Computed values

cubic Laves phase UIr2; LDA (remark: doubtful); unit cell volume (Z = 8): 403.1 Å³